DFT results

| Formula | Space group | System | Method | Remark | Result |
|---|---|---|---|---|---|
| La2Co2SnSi | P4mm | - | r2SCAN | - | log-log slope of magnetic moment versus volume 1.26; inverse volume compressibility 59.7 GPa |
| a-(Al2O3)0.183(GeO2)0.367(TiO2)0.367(SiO2)0.083 | - | - | r2SCAN | a learned potential made the glass | total dielectric constant (electronic + ionic) 10.975 |
| LaRhSbO6 | P312 | - | r2SCAN | - | average Bader charge of La 2.30 e; average Bader charge of Rh 1.66 e; average Bader charge of Sb 3.02 e; average Bader charge of O -1.16 e |
| CaGa2O4 | Fd-3m | - | HSE06 | - | computed band-gap energy 4.55 eV |
| Co8Hf3Nb | R3m, No. 160 | - | r²SCAN+DMFT at 600 K with a fixed double counting | - | relative DMFT spectral weight of the magnetic ions at the poorer gap edge (taken as 0 for no gap or a gap set by a wide band) 0.00 % |
| CHf2N5Nb4 | P3m1, No. 156 | neutral V_Hf center (next to 6 N), 48-atom cell | r2SCAN | - | average displacement of first-nearest-neighbor atoms away from the defect site 0.066 Å; maximum host-atom displacement Δr_max 0.075 Å |
| orthorhombic perovskite strontium stannate | Pnma, No. 62 | Al_Sn center | r²SCAN with HSE06 band edges | further charges may be stable | (0/-) charge transition level above the VBM 1.11 eV; (0/-) charge transition level below the CBM 2.42 eV |
| ThSe3 (thorium triselenide) | P21/m, No. 11 | n-type carriers | HSE06 with spin–orbit coupling | - | Seebeck coefficient at 900 K and a carrier concentration of 1e+18 cm⁻³ -689 μV/K; Seebeck coefficient at 900 K and a carrier concentration of 1e+19 cm⁻³ -491 μV/K; Seebeck coefficient at 900 K and a carrier concentration of 1e+20 cm⁻³ -295 μV/K; Seebeck coefficient at 900 K and a carrier concentration of 1e+21 cm⁻³ -123 μV/K |
| BeCdSe2 | Pna21, No. 33 | Se_Cd center | r²SCAN with HSE06 band edges | - | unpaired-spin count for q = +2 0.00; unpaired-spin count for q = +1 1; unpaired-spin count for q = 0 0.00; unpaired-spin count for q = -1 1; unpaired-spin count for q = -2 0.00 |
| Ag2MgS4Sn | P-42m, No. 111 | V_Sn center | r²SCAN with HSE06 band edges | further charges may be stable | no-phonon line energy for hole trapping by the defect in charge state 0 0.91 eV |
| C18H18N4O8S2Zn | P-1 | - | r²SCAN+rVV10 | - | ΔEf -0.40 eV/atom |
| A15 Cr3Pt | Pm-3n | at 6 GPa | PBEsol | - | minimum optical phonon frequency ω_min at the Γ point (imaginary modes negative) 89.83 cm-1 |
| Fe5Ga4Si | P4/mmm | - | HSE06 | - | magnetic moment per atom 0.71 μB per atom |
| CaMgSn | Pnma, No. 62 | - | r2SCAN | - | shear modulus 34.2 GPa; modulus of elasticity 81.6 GPa; Poisson ratio 0.19; D_calc 3.76 g/cm3; inverse volume compressibility 44.1 GPa; universal anisotropy index A^U 0.11 |
| Ba2ClF2I | P4mm, No. 99 | - | r²SCAN+rVV10 | - | basal-plane hole effective mass 1.3 mₑ |
| Er2HoTe6Tl3 | C2/m, No. 12 | - | r²SCAN+rVV10 | 4f levels left out | hull distance 0.0 meV/atom; D_calc 7.75 g/cm3; formation energy E_f calculated with spin–orbit coupling (SOC) -1.183 eV/atom |
| Bi32Ca15O64Zn | C2/m, No. 12 | - | r2SCAN | - | ΔEf -1.81 eV/atom |
| AgCrS2 (silver chromium disulfide) | P63/mmc, No. 194 | - | r²SCAN with spin–orbit coupling | - | anisotropy constant K -0.34 MJ/m³; MAE -0.17 meV per magnetic atom |
| La2ZnRhO6 | P21/c | neutral La vacancy, La-rich | r2SCAN | - | formation energy 10.67 eV |
| RuP3 | P-1 | - | r2SCAN | - | hull distance 0.0 meV/atom; cohesive energy (E_coh) 4.72 eV/atom; D_calc 5.26 g/cm3 |
| K3Pu3SbSe8 | R-3m | - | r²SCAN+rVV10 | - | occupied Sb 5s band center relative to the Fermi level -7.95 eV; occupation n_5p per Sb atom 2.3; occupation n_4p per Se atom 4.6; occupied Se 4p band center relative to the Fermi level -2.42 eV |
| TiWIr6 | P4/mmm | - | r2SCAN | - | imaginary part of the dielectric constant due to interband transitions at 0.5 eV 15; imaginary part of the dielectric constant due to interband transitions at 0.75 eV 27; imaginary part of the dielectric constant due to interband transitions at 1 eV 29; imaginary part of the dielectric constant due to interband transitions at 1.25 eV 44; imaginary part of the dielectric constant due to interband transitions at 1.5 eV 38; imaginary part of the dielectric constant due to interband transitions at 2 eV 50 |
| a-(In2O3)0.655(Ga2O3)0.164(ZnO)0.182 | - | - | r²SCAN+rVV10 | a learned potential made the glass | Cahill–Pohl κ_min at 300 K 0.89 W m-1 K-1; Cahill-Pohl minimum thermal conductivity at high temperature 0.99 W m-1 K-1; compressional wave velocity 4.93 km/s; S-wave velocity 2.48 km/s |
| ZrPtCuSi2 | I-4m2 | - | r2SCAN | - | resistivity–mean free path product along the worst axis 19.1 ×10⁻¹⁶ Ω m² |